r2SCAN+U gives HgMnO3 in R-3c a unit-cell volume (hexagonal axes) of 322.2 Å³ and a number of formula units Z of 6.
GAM gives LiHg₂TlSe₂S₂ in C2 a unit-cell volume (Z = 2) of 461.9 Å³.
GFN1-xTB (tight binding) gives SnGe₃Si₈ in C2 a unit-cell volume (Z = 2) of 557.4 Å³.
LDA predicts that CdGeBi₂ in I-42d has a unit-cell volume (16 atoms) of 527.9 Å³.
r2SCAN gives FeZnGe in Pmmm a unit-cell volume (3 atoms) of 46.50 Å³.
PET-OMat-S (machine-learned potential) predicts that GaAl₂BAs₄ in R3m has a unit-cell volume (hexagonal axes) of 509.1 Å³ and a number of formula units Z of 3.
r2SCAN gives ZnSc₄Hf(AsO₄)₆ in Cm a unit-cell volume of 956.9 Å³, a number of atoms in the cell of 72 and a volume per atom of 13.29 Å³.
PBEsol predicts that MgPtIn in F-43m has a unit-cell volume (12 atoms) of 249.7 Å³.
PBEsol predicts that CsICl₂ in R-3m has a unit-cell volume (hexagonal axes, Z = 3) of 412.8 Å³.
MACE-MPA-0 (machine-learned potential) predicts that AuPt2Zn in I-4m2 has a unit-cell volume (Z = 2) of 126.4 Å³.
r2SCAN+rVV10 predicts that SrPbHg₂O₂S₂ in P3m1 has a unit-cell volume of 172.8 Å³ and a number of formula units Z of 1.
PBE gives L10 AuCu in P4/mmm a unit-cell volume of 30.00 Å³ and a number of atoms in the cell of 2.
r2SCAN predicts that Rb₂Al₂BiAsH₂ in Pm has a unit-cell volume of 624.3 Å³ and a number of atoms in the cell of 24.
r2SCAN predicts that Cu₃Cl₄ in I-42m has a unit-cell volume of 295.1 Å³ and a number of atoms in the cell of 14.
r2SCAN+rVV10 gives In₂BiTe in R-3m a unit-cell volume (hexagonal axes) of 358.3 Å³ and a number of formula units Z of 3.
rVV10 gives C₆H₂Cl₂N₂O in P2₁2₁2₁ a unit-cell volume of 674.4 Å³ and a number of formula units Z of 4.